r2SCAN run on Ca1 Li1 Pb1 (P6̄m2, hexagonal) finished: median phonon energy weighted by contribution to the resistivity at 77 K = 7.7 meV